First-principles data

B1 chromium nitride; hybrid DFT (HSE06); theoretical min. direct gap: 1.87 eV
Au3LaZn2 (Cmcm); DFT (r2SCAN); intensity reflection coefficient at 450 nm: 52 %; intensity reflection coefficient at 550 nm: 58 %; intensity reflection coefficient at 633 nm: 59 %; intensity reflection coefficient at 650 nm: 59 %
Cl5Pb2Rb (P21/c); rVV10; atomic volume: 28.4 Å³/atom
MgO24P6Sb2V4 (C2); r2SCAN+U shifted to the HSE06 gap; theoretical offset of the absorption onset above the band gap: 0.01 eV; E_onset (direct absorption, α = 10/μm): 1.34 eV; linear absorption coefficient (direct transitions, 589 nm): 2.5 per μm; ideal solar cell efficiency η (thickness L = 0.5 μm, direct absorption): 17.4 %